Simulation summary

r²SCAN predicts that PaGe3 [Pm-3m, no. 221] has a density of states at the Fermi level of 0.64 per eV per atom. r²SCAN predicts that CuInAl4Se8 [C2, no. 5] has an upper limit of the phonon spectrum of 416 cm^-1, a highest zone-centre LO frequency of 416 cm^-1, a phonon band centre of 190 cm^-1, a θD (from mean phonon frequency) of 364 K, a largest frequency gap in the phonon band structure of 61 cm^-1 and a phonon zero-point energy EZP of 35.3 meV per atom. r2SCAN+U predicts that Hg2PdNpO6 [C2/m, no. 12] has an atomic volume of 13.9 Å³ per atom. SevenNet-l3i5 (machine-learned potential) predicts that ScAg2O4 [I4_1/a, no. 88] has a Hill shear modulus of 29.56 GPa, a polycrystalline Young's modulus (Hill) of 82.66 GPa, a c11 of 219.8 GPa, a c12 of 111.7 GPa, a c13 of 91.20 GPa and a c33 of 195.0 GPa. r²SCAN gives V4Cr3Al [P4/mmm] a bulk resistivity times mean free path along the axis where the product is largest of 12.4 ×10⁻¹⁶ Ω m² and a degree of transport spin polarisation of -40 %. r2SCAN+rVV10 with HSE06 band edges gives a V_{O} center in C10H14B2CdCl4N2O4 [P-1, no. 2] (Wyckoff 2i, x = 0.2, y = 0.2, z = 0.5, at equilibrium with the decomposition phases) a defect formation energy at mid-gap of 1.52 eV. r²SCAN predicts that Al17O21N3 [P1, no. 1] has a bulk modulus B of 223 GPa. r²SCAN predicts that Ti3WZn2 [P4/mmm, no. 123] has a 11 component of the elastic stiffness tensor in Voigt notation of 191 GPa, a 12 component of the elastic stiffness tensor in Voigt notation of 125 GPa, a 13 component of the elastic stiffness tensor in Voigt notation of 104 GPa, a 33 component of the elastic stiffness tensor in Voigt notation of 162 GPa, a 44 component of the elastic stiffness tensor in Voigt notation of 77.7 GPa and a 66 component of the elastic stiffness tensor in Voigt notation of 86.1 GPa. GGA-PBEsol gives CdGa4Sb4S [R3m, no. 160] a min. optical phonon freq. at Γ (imag. as negative) of 29.61 cm^-1. MACE-MPA-0 (machine-learned potential) gives Y2PtAl [P4/mmm, no. 123] a c44 of 41.07 GPa, a Hill-averaged Poisson ratio of 0.324, a polycrystalline longitudinal sound velocity of 4.148 km/s, a shear sound speed (polycrystalline) of 2.115 km/s and a θD from the mean sound velocity of 249.3 K. r²SCAN gives Ti6PtSn [Pm-3, no. 200] a slope of ln(magnetic moment) vs. ln(volume) of 6.41 and a bulk modulus under hydrostatic loading of 141 GPa. r²SCAN predicts that Hf2CrCo3 [R-3m, no. 166] has an average QTAIM atomic volume of Hf of 14.2 Å³, an average QTAIM atomic volume of Cr of 12.9 Å³ and an average QTAIM atomic volume of Co of 14.6 Å³. r2SCAN+U predicts that ilmenite-type NiMnO3 has a modulus of rigidity (G) of 109 GPa and a tensile modulus of 277 GPa. HSE06 + SOC predicts that hole-type charge carriers in P-Cu2WS4 has a (PF/τ)_max (300 K) of 18 ×10¹⁰ W/(m K² s), a (PF/τ)_max (600 K) of 43 ×10¹⁰ W/(m K² s) and a (PF/τ)_max (900 K) of 61 ×10¹⁰ W/(m K² s). r²SCAN gives Ta2RuPtSn2 [I-42d] an EFG tensor eigenvalue Vzz for Ta of -5.00 ×10²¹ V/m², an electric field gradient asymmetry η at the tantalum nucleus of 0.85, an absolute value of eQV_zz/h at the tantalum nucleus of 383 MHz, a highest ν_NQR(Ta) of 75.7 MHz, an EFG tensor eigenvalue Vzz for Ru of 1.04 ×10²¹ V/m² and an electric field gradient asymmetry η at the ruthenium nucleus of 0.00. r2SCAN+DMFT at 600 K with a fixed double counting, paramagnetic gives K2Ti5Te8 [P2/m, no. 10] (double counting: fixed, bands: r2scan, kelvin: 600) a charge gap of the paramagnetic DMFT solution of 0.0 eV, a largest PM-state long-lived site magnetic moment along one axis calculated with DMFT of 0.70 μB and a highest DMFT-calculated instantaneous local moment along the quantization axis of 1.65 μB. r²SCAN gives BaScZn10 [Pmmm] a bare intraband plasma frequency ħω_p of 4.32 eV, an unscreened plasma energy (minimum over polarisation directions) of 3.31 eV, a lowest plasmon energy of 11.35 eV, a plasmonic figure of merit −ε′/ε″ at 633 nm of 0.08, a solar absorptance of an opaque sample of 37 % and a luminous transmittance of a 10 nm thick film of 16 %. r2SCAN+rVV10 predicts that CsFe2Se3 [Cmcm, no. 63] (at a temperature of 300 K) has an a-axis lattice thermal conductivity of a single 100 nm grain of 0.59 W/m-K, a single-grain lattice thermal conductivity κl (b axis, 100 nm grain) of 0.40 W/m-K and a lattice thermal conductivity along the c axis within a single 100 nm grain of 2.4 W/m-K. In the lab, CaFeF5 (P21/c) shows a density of 3.22 g/cm³. r2SCAN+U gives CaFeF5 [C2/c, no. 15] a distance to the convex hull of 17 meV per atom and a theoretical density of 3.13 g cm⁻³. r2SCAN+rVV10 with HSE06 band edges gives a V_{Te} center in CuAlTe2 [I-42d, no. 122] (remark: further charges may be stable) a (2+/0) defect level above the top of the valence band of 0.08 eV, a (2+/0) defect level below the bottom of the conduction band of 2.18 eV, a (0/-) defect level above the top of the valence band of 1.06 eV, a (0/-) defect level below the bottom of the conduction band of 1.20 eV, a (-/2-) defect level above the top of the valence band of 1.30 eV and a (-/2-) defect level below the bottom of the conduction band of 0.97 eV. r²SCAN predicts that Li2BaMg2Si2 [R-3m, no. 166] has a modulus of rigidity (G) of 34.5 GPa, a tensile modulus of 81.3 GPa, a ν of 0.18, a theoretical density of 2.70 g cm⁻³, a bulk modulus under hydrostatic loading of 42.0 GPa and an elastic anisotropy (universal index) of 0.32. r²SCAN predicts that Co2Al5 [P6_3/mmc, no. 194] has an optical dielectric constant (real part, 633 nm) of 9.5 and an imaginary part of the dielectric function at 633 nm of 24. r²SCAN gives Ta5Nb4Rh [P4/mmm, no. 123] a 11 component of the elastic stiffness tensor in Voigt notation of 270 GPa, a 12 component of the elastic stiffness tensor in Voigt notation of 185 GPa, a 13 component of the elastic stiffness tensor in Voigt notation of 155 GPa, a 33 component of the elastic stiffness tensor in Voigt notation of 282 GPa, a 44 component of the elastic stiffness tensor in Voigt notation of 47.6 GPa and a 66 component of the elastic stiffness tensor in Voigt notation of 55.1 GPa. r²SCAN predicts that Eu3In2O7 [Cmc2_1, no. 36] has an ωp of 0.28 eV, an rms electron group velocity at EF of 0.18 ×10⁵ m/s, a λ × ρ0 of 131 ×10⁻¹⁶ Ω m², a minimum plasma energy ħω_p of 0.21 eV, a maximum plasma frequency of 0.36 eV and a product of bulk resistivity and mean free path (ρ0λ) along the optimal axis of 89.3 ×10⁻¹⁶ Ω m².